{"compound": "CuInSbS4", "space_group": "Imma", "method": "r²SCAN+D3(BJ)", "cell volume V [Å³]": 585.9, "number of atoms in the cell": 28}
{"compound": "CaRu₃O₁₂", "space_group": "R3c", "method": "r2SCAN", "cell volume V (hexagonal axes, Z = 6) [Å³]": 1788}
{"compound": "CsTiOSe", "space_group": "Pmm2", "method": "LDA", "cell volume [Å³]": 99.80, "number of formula units Z": 1, "volume per atom [Å³]": 24.95}
{"compound": "InLaNb2O7", "space_group": "I-4m2", "method": "SevenNet-l3i5 (machine-learned potential)", "unit cell volume [Å³]": 367.0, "number of atoms in the cell": 22}